r²SCAN+rVV10 with HSE06 band edges gives a film of orthorhombic Ag2GeS3(100) on tetragonal SnO2(110) a hole barrier from Ag2GeS3 into SnO2 of 2.76 eV and an electron barrier from SnO2 into Ag2GeS3 of 1.53 eV. When the interface of Si with GaP is measured, the valence band offset is 0.8 eV (in size, (110) face, amorphous or crystalline Si on GaP(110), photoemission). r²SCAN+rVV10 gives a film of cubic Si(110) on cubic GaP(110) a hole barrier from Si into GaP of 0.35 eV. r²SCAN+rVV10 with HSE06 band edges gives a film of cubic Xe(111) on hexagonal MoSe2(0001) a hole barrier from Xe into MoSe2 of -2.66 eV and an electron barrier from MoSe2 into Xe of 2.90 eV. r²SCAN+rVV10 with HSE06 band edges predicts that a film of monoclinic Cu2SiS3(010) on cubic BeSe(110) has a hole barrier from Cu2SiS3 into BeSe of 0.804 eV and an electron barrier from BeSe into Cu2SiS3 of -0.0253 eV. r²SCAN+rVV10 with dielectric-dependent hybrid r²SCAN band edges predicts that a film of tetragonal CuAlTe2(103) on tetragonal CuInSe2(103), coincidence cell 2 (remark: not checked against measurements) has a hole barrier from CuAlTe2 into CuInSe2 of 0.31 eV and an electron barrier from CuInSe2 into CuAlTe2 of 1.77 eV. r²SCAN+rVV10 with HSE06 band edges gives a film of rhombohedral NaInSe2(10-14) on tetragonal Pb2ZrTiO6(110) [perovskite (100)] a hole barrier from NaInSe2 into Pb2ZrTiO6 of 0.70 eV. r²SCAN+rVV10 with HSE06 band edges gives Pnnm FeAs2(001) on P-3m1 Mg3Nb6O11(0001) a hole barrier from FeAs2 into Mg3Nb6O11 of -0.36 eV and an electron barrier from Mg3Nb6O11 into FeAs2 of -0.22 eV. r²SCAN+rVV10 with HSE06 band edges predicts that a film of cubic GaSb(100) on tetragonal Cu2HgSiTe4(001) has a hole barrier from GaSb into Cu2HgSiTe4 of 1.00 eV and an electron barrier from Cu2HgSiTe4 into GaSb of 0.92 eV. r²SCAN+rVV10 with HSE06 band edges predicts that a film of cubic SrF2(110) on cubic CsBr(110) has a hole barrier from SrF2 into CsBr of -3.18 eV and an electron barrier from CsBr into SrF2 of 0.33 eV. r²SCAN+rVV10 with HSE06 band edges gives a film of tetragonal CuAlTe2(110) on cubic RbCaF3(110) a hole barrier from CuAlTe2 into RbCaF3 of 5.50 eV and an electron barrier from RbCaF3 into CuAlTe2 of -1.11 eV. r²SCAN+rVV10 with HSE06 band edges predicts that Cmcm InBr(110) on I-42d CuGaSe2(110) has a hole barrier from InBr into CuGaSe2 of 0.240 eV and an electron barrier from CuGaSe2 into InBr of 0.183 eV. HSE06 hybrid DFT gives a film of cubic GaAs(111)A on cubic GaP(111)B, coincidence cell 3 (remark: not checked against measurements) a hole barrier from GaAs into GaP of 0.54 eV and an electron barrier from GaP into GaAs of -0.34 eV.